DFT results

Compound & Space group & Method & Atomization energy per atom with SOC [eV/atom] \\
\hline
orthorhombic Mg1 O3 Pt1 & No. 63 & r²SCAN & 4.61 \\